{"formula": "tetragonal Ni2CuGa", "sg": "P4/mmm", "case": "+2.25% shear deformation between [110] and [001]", "xc": "DFT-HSE06", "calculated band gap [eV]": 0.00}
{"formula": "orthorhombic V2IrRh", "sg": "Cmmm", "case": "m/n superlattice, m = 1, n = 1", "xc": "vdW-DF-cx", "calculated band gap [eV]": 0.00}
{"formula": "monoclinic LiMn2P3O10", "sg": "P2_1/m", "xc": "DFT-HSE06", "calculated band gap [eV]": 5.67}
{"formula": "trigonal Ba3Ta2MoO9", "sg": "P-3m1", "xc": "DFT-HSE06", "calculated band gap [eV]": 0.00}
{"formula": "orthorhombic Ba3U2O4N3", "sg": "Immm", "xc": "DFT-HSE06", "calculated band gap [eV]": 2.28}
{"formula": "orthorhombic NaHgAsO4", "sg": "Cmcm", "xc": "DFT-r2SCAN", "calculated band gap [eV]": 1.91}
{"formula": "hexagonal Pb3Si3N8", "sg": "P-6", "case": "-1.6% isotropic strain within the (0001) plane", "xc": "PBEsol0", "calculated band gap [eV]": 2.10}
{"formula": "cubic Rb3CoF6", "sg": "Fm-3m", "xc": "DFT-HSE06", "calculated band gap [eV]": 5.57}
{"formula": "monoclinic Ca3In2As4", "sg": "C2/c", "xc": "DFT-HSE06", "calculated band gap [eV]": 1.31}
{"formula": "tetragonal Hg2CdI4", "sg": "I-42m", "xc": "DFT-HSE06", "calculated band gap [eV]": 1.88}
{"formula": "La3Ir0.375Ta0.625O7", "sg": "Cmcm", "case": "substitutionally disordered alloy", "xc": "DFT-HSE06", "calculated band gap [eV]": 1.78}
{"formula": "trigonal La2PdPt3Sn2", "sg": "P3m1", "xc": "DFT-r2SCAN", "calculated band gap [eV]": 0.00}